Within r²SCAN, Cr1 Na1 Se2 (R-3m) (at 300 K) is found to have a median speed of the phonons responsible for heat conduction along the easiest heat-flow direction of 1.8 km s⁻¹ and a κ-weighted median phonon lifetime for transport along the most conductive direction of 9.1 ps.
Within r²SCAN+U, NiInGaF6 (P312) (at 300 K) is found to have a median group velocity v_g of the heat carriers in the most thermally resistive direction of 1.0 km s⁻¹ and a median heat-carrier lifetime in the least thermally conductive direction of 2.4 ps.